Simulation summary

Calculations on a neutral sulfur antisite on the tungsten site (site 1 of 2) in TaW2MoS8 [#1] (24-atom supercell, elemental reference states) with optB88-vdW (remark: doubtful: it includes the strain energy of another functional's geometry) yield a formation energy of 4.5 eV.
Calculations on electrons as charge carriers in SrPdTeO6 [#149] with r²SCAN + spin-orbit coupling yield a highest power factor over relaxation time (300 K) of 14 ×10¹⁰ W/(m K² s), a highest power factor over relaxation time (600 K) of 25 ×10¹⁰ W/(m K² s) and a highest power factor over relaxation time (900 K) of 27 ×10¹⁰ W/(m K² s).
With r²SCAN+U+rVV10 shifted to the HSE06 gap, we obtain for CuFeBr3Cl [#1] a calculated onset above band gap of 0.03 eV, an onset of direct absorption at 10 per μm of 2.19 eV, a direct absorption at 589 nm of 0.00 per μm and an efficiency of an ideal solar cell 0.5 μm thick by direct absorption of 19.2 %.
With r²SCAN + spin-orbit coupling, we obtain for BaSrZnAs2 [#36] a valence split off energy of 0.23 eV, a valence spin splitting of 0.00 meV, a valence spin splitting coefficient α of 0.15 eV Å, a conduction spin splitting of 0.00 meV and a conduction spin splitting coefficient α of 0.09 eV Å.
Calculations on La2Ni2SnSiP2 [#99] with DFT-PBEsol yield a bulk modulus of 85 GPa.
With DFT-r2SCAN, we obtain for YMgPd [#189] a resistivity times mean free path along worst axis of 25.4 ×10⁻¹⁶ Ω m².
Calculations on YPt3P [#107] with DFT-r2SCAN yield a states at the Fermi level of 0.35 per eV per atom.
Calculations on Rb5YO4 [#59] with r²SCAN+rVV10 yield a mean Bader charge (Rb) of 0.79 e, a mean Bader charge (Y) of 2.02 e and a mean Bader charge (O) of -1.49 e.
With DFT-HSE06, we obtain for Hf2Ti4Ge3C3 [C2/c] a calculated band gap of 0.0 eV.
With DFT-r2SCAN, we obtain for ScZrRu2 [#123] a volume of 17 Å³ per atom.
With DFT-r2SCAN, we obtain for YCu4P2 [#136] a states at the Fermi level of 0.23 per eV per atom.
With DFT-HSE06, we obtain for carbon on the oxygen site in Mg2B2O5 [#2] (2i site at (0.06, 0.86, 0.3)) (remark: further charges may be stable) a transition level above valence band (+4/+2) of 1.25 eV, a transition level below conduction band (+4/+2) of 5.92 eV, a transition level above valence band (+2/+1) of 1.98 eV, a transition level below conduction band (+2/+1) of 5.20 eV, a transition level above valence band (+1/0) of 2.29 eV and a transition level below conduction band (+1/0) of 4.88 eV.
Calculations on amorphous Mg–Al–Si–O (21.7 at.% Mg, 17.4 at.% Al, 4.3 at.% Si and 56.5 at.% O) with r²SCAN+rVV10 (remark: a learned potential made the glass) yield a density of 2.99 g/cm³.
Calculations on amorphous Nb0.7Hf0.3O2.35 on GaN with r²SCAN with hybrid band edges (remark: a learned potential made the glass; this method failed a lab check: barrier for electrons) yield an electron barrier of 0.876 eV.
With DFT-r2SCAN, we obtain for Y2AsO [#166] a mean Bader basin volume (Y) of 15.1 Å³, a mean Bader basin volume (As) of 29.7 Å³ and a mean Bader basin volume (O) of 15.6 Å³.
Calculations on Cs3TlCo2Br8 [#164] with r²SCAN+U+rVV10 shifted to the HSE06 gap yield a refractive index at 589 nm (across c) of 1.81 and a refractive index at 589 nm (along c) of 1.88.
With DFT-r2SCAN, we obtain for BaHf15O31 [#1] an electron mass (at 18° from a) of 20 m_e, an electron mass (at 5° from the normal to the ac plane) of 22 m_e and an electron mass (at 19° from c) of 33 m_e.
With DFT-r2SCAN, we obtain for Ti3O2(10-10) surface [#167] (Ti3O2 termination above Ti3O2) a work function of 3.5 eV.
Calculations on FeGa [#166] with DFT-r2SCAN yield a magnetic moment of 1.2 μB per atom.
With r²SCAN + spin-orbit coupling, we obtain for Ba2InSbS5 [Cmc21] a undoped carriers of each sign (900 K) of 1.8e+16 per cm³.
Calculations on a complex of a silicon antisite on the hafnium site and a silicon antisite on the hafnium site in zircon-type HfSiO4 with DFT-HSE06 yield a binding energy (positive if they attract) (Fermi level at mid-gap) of 0.98 eV and a binding energy (positive if they attract) (between neutral defects) of 0.98 eV.
With DFT-r2SCAN, we obtain for Bi4Si3O12 [I-43d] a specific heat at 300 K of 0.310 J/(g K).
With DFT-HSE06, we obtain for Mo2CrHg3B6P12 [#189] a calculated band gap of 0.0 eV.
Calculations on CaNi3Si2 [C2/m] with DFT-r2SCAN yield a resistivity times mean free path along worst axis of 22.9 ×10⁻¹⁶ Ω m².